{"formula": "Ca6Sn2NF", "sg": "Fm-3m", "xc": "DFT-HSE06", "theoretical direct band gap [eV]": 0.61}
{"formula": "MgAu6Zn12", "sg": "R-3", "xc": "DFT-r2SCAN", "real part of the dielectric function at 633 nm": -17, "ε_2 at 633 nm": 32}